Simulation summary

We ran r2SCAN on the (101) Rh2SrGe2 surface (I4/mmm) (outermost layer Ge, subsurface Rh) and found that its mean in-plane tensile surface stress is 0.3 N/m.

When the (101) BiCa2 surface (I4/mmm) (outermost layer half a plane of Ca, subsurface Ca and Bi) is calculated with r²SCAN+rVV10, the mean in-plane tensile surface stress is 0.2 N/m.

We ran r2SCAN on the (111) Cu3Au-type Zn3Mn surface (outermost layer Zn3Mn, subsurface Zn3Mn) and found that its mean in-plane tensile surface stress is 1.9 N/m.

We ran r2SCAN on the (0001) surface of Ti6Sn2O (P-3m1) (ending in half a plane of O over Sn) and found that its mean in-plane tensile surface stress is 0.6 N/m.